First-principles data

Calculations on N_{O} in T-YTaO₄ (at the chemical potential limit most favorable to the defect) with r2SCAN with HSE06 band edges (remark: further charges may be stable) yield a formation energy with Fermi level in mid gap of 1.33 eV.
With r2SCAN+rVV10 with HSE06 band edges, we obtain for N_{Te} in Rb₂YScTe₄ in P2/m, no. 10 (2m site (0.24, 0, 0.7), most favorable growth conditions for the defect) a formation energy with Fermi level in mid gap of 1.97 eV.
Calculations on K_{Tb} in KTbS₂ in R3̄m, no. 166 (at the chemical potential limit most favorable to the defect) with r2SCAN+rVV10 with HSE06 band edges (remark: further charges may be stable) yield a formation energy with Fermi level in mid gap of 0.75 eV.
With r2SCAN with HSE06 band edges, we obtain for Vac_{N} in Al₅C₃N in P6₃mc, no. 186 (at the chemical potential limit most favorable to the defect) (remark: further charges may be stable) a formation energy with Fermi level in mid gap of 1.24 eV.
With r2SCAN+rVV10 with HSE06 band edges, we obtain for Vac_{Cd} in CdGaSbS in R3m, no. 160 (at the chemical potential limit most favorable to the defect) a formation energy with Fermi level in mid gap of 1.24 eV.
Calculations on Vac_{Te} in CaLaAgTe₃ in P2₁/m, no. 11 (2e site at (0.75, 0.25, 1.0), most favorable growth conditions for the defect) with r2SCAN+rVV10 with HSE06 band edges (remark: further charges may be stable) yield a formation energy with Fermi level in mid gap of 2.37 eV.
Calculations on P vacancy in Cd2Ge2As3P in C2 (in the growth that favours it most) with r2SCAN+rVV10 with HSE06 band edges yield a formation energy with Fermi level in mid gap of 1.61 eV.
Calculations on La_{Sr} in SrAl₂O₄ in P6₃, no. 173 (2a site (0, 0, 0), most favorable growth conditions for the defect) with r2SCAN with HSE06 band edges (remark: further charges may be stable) yield a formation energy with Fermi level in mid gap of -0.98 eV.
Calculations on Srᵢ in Sr₄Se₃S in P4/mmm, no. 123 (at the chemical potential limit most favorable to the defect) with r2SCAN+rVV10 with HSE06 band edges (remark: further charges may be stable) yield a formation energy with Fermi level in mid gap of 1.86 eV.
Calculations on Gd_{Ga} in Ga₄GeSb₂Te in I4̄2m, no. 121 (at the chemical potential limit most favorable to the defect) with r2SCAN+rVV10 with HSE06 band edges yield a formation energy with Fermi level in mid gap of 2.47 eV.
With r2SCAN with HSE06 band edges, we obtain for Vac_{Mg} in Ca₃MgO₄ in Cmmm, no. 65 (at the chemical potential limit most favorable to the defect) a formation energy with Fermi level in mid gap of -0.32 eV.
With r2SCAN with HSE06 band edges, we obtain for Si_{As} in SrZr₄(AsO₄)₆ in R3̄, no. 148 (at the chemical potential limit most favorable to the defect) (remark: further charges may be stable) a formation energy with Fermi level in mid gap of 0.68 eV.
With r2SCAN with HSE06 band edges, we obtain for Mg_{Cu} in CuHg₂InS₄ in Pmn2₁, no. 31 (at the chemical potential limit most favorable to the defect) a formation energy with Fermi level in mid gap of -0.15 eV.
Calculations on Vac_{H} in C₃H₄BN₂Cl₃ in P1̄, no. 2 (chemical potentials from equilibrium with the compound's decomposition products, position 2i, (x, y, z) = (0.45, 0.73, 0.86)) with r2SCAN+rVV10 with HSE06 band edges (remark: further charges may be stable) yield a formation energy with Fermi level in mid gap of 2.06 eV.
Calculations on Eu_{Cd} in Cd₄TeSe₂S in I4̄2m, no. 121 (at the chemical potential limit most favorable to the defect) with r2SCAN+rVV10 with HSE06 band edges yield a formation energy with Fermi level in mid gap of 1.28 eV.
With r2SCAN with HSE06 band edges, we obtain for Vac_{S} in sodalite-type Mg₄P₆N₁₂S (at the chemical potential limit most favorable to the defect) (remark: further charges may be stable) a formation energy with Fermi level in mid gap of 1.56 eV.
Calculations on S_{O} in MoO₃-II in P2₁/m, no. 11 (Wyckoff position 2e at (0.6, 0.25, 0.18), chemical potentials fixed by the host's decomposition products) with r2SCAN+rVV10 with HSE06 band edges yield a formation energy with Fermi level in mid gap of 3.18 eV.
With r2SCAN+rVV10 with HSE06 band edges, we obtain for S_{F} in PNF₂ in Cmc2₁, no. 36 (at the chemical potential limit most favorable to the defect) a formation energy with Fermi level in mid gap of 1.50 eV.
Calculations on O vacancy in SrAl2Sb2O7 in R32 (site 18f at -0.0 0.61 0.07, in the growth that favours it most) with r2SCAN with HSE06 band edges (remark: further charges may be stable) yield a formation energy with Fermi level in mid gap of 2.54 eV.
With r2SCAN with HSE06 band edges, we obtain for Vac_{Ag} in BaAg₂O₂ in I4₁/amd, no. 141 (in equilibrium with the host's decomposition products) a formation energy with Fermi level in mid gap of 0.53 eV.
Calculations on La vacancy in La3Au3Bi4 in I-43d (in the growth that favours it most) with r2SCAN+rVV10 with HSE06 band edges yield a formation energy with Fermi level in mid gap of 1.84 eV.
With r2SCAN with HSE06 band edges, we obtain for Li_{Zn} in Mg₃ZnO₄ in Cm, no. 8 (at the chemical potential limit most favorable to the defect) (remark: further charges may be stable) a formation energy with Fermi level in mid gap of 0.82 eV.
Calculations on Vac_{K} in KNdS₂ in R3̄m, no. 166 (at the chemical potential limit most favorable to the defect) with r2SCAN+rVV10 with HSE06 band edges (remark: further charges may be stable) yield a formation energy with Fermi level in mid gap of 0.70 eV.
With r2SCAN+rVV10 with HSE06 band edges, we obtain for Vac_{Ga} in GaPoBr in P2₁/c, no. 14 (at the chemical potential limit most favorable to the defect) a formation energy with Fermi level in mid gap of 1.92 eV.